Calculated properties

| formula | space group | system | method | result |
|---|---|---|---|---|
| Rb7Pd4O8 | C2/m | - | r2SCAN meta-GGA | largest atomic magnetic moment 0.19 μ_B; magnetization 0.03 T; magnitude of the spin polarisation of the Fermi-level density of states 53 %; magnetic energy difference ΔE = E_other − E_FM (lowest-energy other order) 0.0 meV per magnetic atom |
| ZrTaC2 | P4/mmm, tetragonal | - | r2SCAN meta-GGA | DOS near E_F (about ±0.2 eV) 0.268 states/eV per atom; Fermi-surface average of v_F 8.004 10⁵ m/s |
| SnSrGeSe4 | Ama2, orthorhombic | - | HSE06 hybrid DFT | HSE06 band gap 1.87 eV |
| NiRe2O8 | C2/m | - | r2SCAN+U+rVV10 | exfoliation energy 27.2 meV/Å^2 |
| MoBa2O5 | P4mm, tetragonal | - | r2SCAN meta-GGA | largest longitudinal piezoelectric stress constant 3.00 C m⁻²; maximum d_33 over all orientations 29.5 pC/N; maximum piezoelectric voltage constant g_33 over all directions 142.1 mV m/N; orientation-optimized shear piezoelectric coefficient 56.0 pC/N; hydrostatic piezoelectric coefficient d_h 32.1 pC/N; maximum thickness-extensional electromechanical coupling coefficient k_t² 31.8 % |
| Mg2Pd3Zn2Pb | P63/mmc | no spin | r2SCAN meta-GGA | density 8.19 g/cm³; cohesive energy 3.08 eV atom⁻¹; density of states at the Fermi level 0.36 per eV per atom |
| NbW2 | P-3m1, trigonal | in the unit cell of W2Mo | MACE-MPA-0 (machine-learned potential) | lowest zone-centre optic mode frequency (negative when imaginary) 161.8 cm⁻¹ |
| U3Rb2O10 | I4/mmm, tetragonal | - | r2SCAN meta-GGA | density 7.55 g/cm³; E_hull (compound itself excluded from the hull) 146 meV/atom; cohesive energy 6.05 eV atom⁻¹ |